Computed values

Crystal  Space group  Theory  Remark  Result
monoclinic intermetallic Sr5In  C2/m, #12  r²SCAN  metallic, and in good metals electrons carry most of the heat  bulk over shear modulus 1.48; longitudinal sound speed 2.97 km/s; transverse sound speed 1.77 km/s; mean sound speed 1.96 km/s; Debye temperature 160 K; minimum lattice thermal conductivity 0.27 W/(m K)
orthorhombic intermetallic Ba2CaBi2  Cmc2_1, #36  r2SCAN + SOC  The undoped crystal's own electrons and holes change the coefficient by 10 μV/K or more up to 10¹⁸ per cm³ at 900 K, and the second set's often at heavier doping and lower temperature too. Those values hang on the gap, and on giving electrons and holes the same relaxation time. r2SCAN usually makes a gap too narrow  undoped conductivity over relaxation time (a, 600 K) 0.0022 ×10¹⁸ per Ω m s; undoped conductivity over relaxation time (a, 900 K) 0.059 ×10¹⁸ per Ω m s; undoped conductivity over relaxation time (b, 600 K) 0.00059 ×10¹⁸ per Ω m s; undoped conductivity over relaxation time (b, 900 K) 0.016 ×10¹⁸ per Ω m s; undoped conductivity over relaxation time (c, 600 K) 0.0010 ×10¹⁸ per Ω m s; undoped conductivity over relaxation time (c, 900 K) 0.025 ×10¹⁸ per Ω m s
tetragonal MgSc3S4 (magnesium scandium sulfide)  I4/mmm, #139  r²SCAN  -  mean Bader charge (Mg) 1.71 e; mean Bader charge (Sc) 1.63 e; mean Bader charge (S) -1.65 e
marcasite-type MnSb2  Pnnm  r²SCAN  -  net magnetic moment 0.00 μB per atom